Computed values

We ran PET-OMAD-S (machine-learned potential) on CGe₂Si₂ (R3m) and found that its min. optical phonon freq. at Γ (imag. as negative) is 46.34 1/cm.
When AgRbSe (P6₃/mmc) is calculated with r²SCAN, the min. optical phonon freq. at Γ (imag. as negative) is 44.24 1/cm.
We ran GFN1-xTB (tight binding) on rock-salt PbSe (under uniaxial strain of -3.6% in the [111] direction, other dimensions fixed) and found that its min. optical phonon freq. at Γ (imag. as negative) is -44.49 1/cm.
We ran r²SCAN on Be₇CdS₅Se₃ (P3m1) and found that its min. optical phonon freq. at Γ (imag. as negative) is 38.56 1/cm.
When 2H-NbSe₂ (+4.5% biaxial strain parallel to (0001)) is calculated with GFN1-xTB (tight binding), the min. optical phonon freq. at Γ (imag. as negative) is -48.00 1/cm.
When Rh₄TiAl₃ (P4/mmm) is calculated with PBEsol, the min. optical phonon freq. at Γ (imag. as negative) is 132.8 1/cm.
When CuSrSi (I4₁md) is calculated with PET-MAD-S 1.6 (machine-learned potential), the min. optical phonon freq. at Γ (imag. as negative) is 101.8 1/cm.
We ran r²SCAN on LiBC₄N₄ (P4̄3m) and found that its min. optical phonon freq. at Γ (imag. as negative) is 68.60 1/cm, its mean high-frequency relative permittivity is 2.139, its n_avg (long-wavelength limit, mean over directions) is 1.462 and its refractive index difference ne − no is 0.000.
We ran HSE12s on MoGaO₄F (P4/nmm) (at 4 GPa) and found that its min. optical phonon freq. at Γ (imag. as negative) is -89.76 1/cm.
When rutile GeO₂ (P4₂/mnm) (strained +1.5% in shear between [001] and [100]) is calculated with rigid-ion Morse (force field), the min. optical phonon freq. at Γ (imag. as negative) is 216.6 1/cm.
When ScRhGaAl4 (P4/mmm) is calculated with PET-OMat-S (machine-learned potential), the min. optical phonon freq. at Γ (imag. as negative) is 126.7 1/cm.
When Ta3FePt (Cmme) is calculated with MACE-MPA-0 (machine-learned potential), the min. optical phonon freq. at Γ (imag. as negative) is 42.74 1/cm.